Computed values

Compound; Symmetry; System; Theory; Result
Ga5N3As2; R3m; at 5 GPa; r2SCAN+D4; mean atomic volume 14.7 Å³/atom
CuNiAsS2; Cmc21; -; r²SCAN; "volume-normalized absorption cross section of a small nanosphere in water (400–700 nm) 17 μm²/μm³; volume-normalized absorption cross section of a small nanosphere in water (700–1350 nm) 5.6 μm²/μm³"